Measurements on CaTeO3 (phase not stated) find a formation enthalpy of -1123 kJ/mol. According to SCAN+rVV10, CaTeO3 in P21/c (remark: doubtful: it includes the strain energy of another functional's geometry) has a formation energy from the elements of -2.20 eV/atom. At the DFT-r2SCAN level, ZnRhF6 in R-3 (remark: doubtful: it includes the strain energy of another functional's geometry) shows a formation energy from the elements of -2.05 eV/atom. At the DFT-r2SCAN level, MgPd3Al2 in P4/mmm shows a formation energy from the elements of -0.86 eV/atom. According to SCAN, Ba3Sc2Cr2Si2O5 in I4/mmm has a formation energy from the elements of -2.31 eV/atom. At the DFT-r2SCAN level, Ra2InTaO6 in Fm-3m shows a formation energy from the elements of -2.90 eV/atom. According to BLYP, Mg4HfSnO8 in F-43m has a formation energy from the elements of -2.76 eV/atom. In experiments on Ni2B (I4/mcm), the formation enthalpy is -63.8 kJ/mol (tetragonal, 298 K). At the BLYP level, Ni2B in I4/mcm (remark: doubtful: it includes the strain energy of another functional's geometry) shows a formation energy from the elements of -0.19 eV/atom. At the DFT (LDA) level, MgAl2Te4 in P4/nbm (remark: doubtful: it includes the strain energy of another functional's geometry) shows a formation energy from the elements of -0.40 eV/atom. According to r2SCAN+rVV10, V(SO4)2Cl in C2/m has a formation energy from the elements of -1.46 eV/atom. At the DFT-r2SCAN level, Hf4GaC3 in P63/mmc shows a formation energy from the elements of -0.99 eV/atom. At the PET-MAD-S 1.6 (machine-learned potential) level, Mg2Pb3GeSn2Se8 in C2/m shows a formation energy from the elements of -0.68 eV/atom. At the DFT-r2SCAN level, CuZr2S4 in Fd-3m shows a formation energy from the elements of -1.55 eV/atom. At the DFT-r2SCAN level, PbHg2BeTe4 in R3m shows a formation energy from the elements of -0.19 eV/atom. According to DFT-r2SCAN, PtSnSi in F-43m has a formation energy from the elements of -0.29 eV/atom. At the r2SCAN+rVV10 level, MgB2O4 in Pbcn shows a formation energy from the elements of -2.73 eV/atom. At the DFT-r2SCAN level, Tb3Mn2C6 in P63/m shows a formation energy from the elements of -0.37 eV/atom. According to DFT-r2SCAN, SrW2O7 in P4/mmm has a formation energy from the elements of -2.42 eV/atom. According to DFT-r2SCAN, CrZr2S4 in C2/m has a formation energy from the elements of -1.58 eV/atom. At the DFT-r2SCAN level, Ba3LaInP4 in R3m shows a formation energy from the elements of -1.07 eV/atom. At the RPA@PBEsol level, Ni3Fe in P63/mmc (remark: doubtful: it includes the strain energy of another functional's geometry) shows a formation energy from the elements of -0.11 eV/atom. According to r2SCAN+rVV10, Li2PtBr5 in Cmcm has a formation energy from the elements of -0.99 eV/atom. At the r2SCAN+U level, LiMnF3 in Pnma shows a formation energy from the elements of -3.03 eV/atom. At the DFT-r2SCAN level, LaSc5 in R32 shows a formation energy from the elements of 0.07 eV/atom. According to rev-vdW-DF2, Ta3WSe8 in R-3m has a formation energy from the elements of -0.66 eV/atom.